Calculated properties

Task: estimate the PBEsol result for Si<sub>2</sub>AsN<sub>3</sub> (space group P2<sub>1</sub>, no. 4).
Answer: cell volume V (Z = 2) 137.8 Å³ and volume per atom 11.48 Å³

Task: estimate the PBE result for Nd2Co2In (space group Pbam).
Answer: cell volume V 217.4 Å³, number of formula units Z 2 and volume per atom 21.74 Å³

Q: What does HSE06 give for Ir<sub>3</sub>Zn (space group I4/mmm, no. 139)?
A: The cell volume V is 110.9 Å³, the number of formula units Z is 2 and the volume per atom is 13.86 Å³.

Q: What does r²SCAN+rVV10 give for KTlTeCl6 (space group P-31c)?
A: The cell volume V (18 atoms) is 586.8 Å³.

Task: estimate the r²SCAN result for Pt<sub>3</sub>Ge (space group I4/mcm, no. 140).
Answer: cell volume V (Z = 4) 244.3 Å³

Q: What does r²SCAN+U give for Ti<sub>5</sub>IrO<sub>12</sub> (space group Cmmm, no. 65)?
A: The cell volume V is 757.4 Å³ and the number of formula units Z is 4.

Q: What does PET-OMAD-S (machine-learned potential) give for In5C3N (space group P63mc)?
A: The cell volume V is 299.5 Å³ and the number of formula units Z is 2.

Q: What does PBE+U give for Tl<sub>2</sub>NiAlF<sub>7</sub> (space group Imma, no. 74)?
A: The cell volume V (Z = 4) is 662.2 Å³.

Q: What does PBE give for rubidium hexafluorotantalate (space group P6<sub>3</sub>22, no. 182)?
A: The cell volume V is 373.8 Å³ and the number of atoms in the cell is 16.

Task: estimate the r²SCAN+U result for HoCdMnScO<sub>6</sub> (space group P-1, no. 2).
Answer: cell volume V (40 atoms) 448.8 Å³ and volume per atom 11.22 Å³

Task: estimate the PBEsol result for Cs<sub>4</sub>Au<sub>2</sub>SbP (space group Amm2, no. 38).
Answer: cell volume V 593.6 Å³ and number of formula units Z 2

Q: What does r²SCAN+rVV10 give for BiInS<sub>2</sub> (space group P2<sub>1</sub>/m, no. 11)?
A: The cell volume V is 206.4 Å³ and the number of atoms in the cell is 8.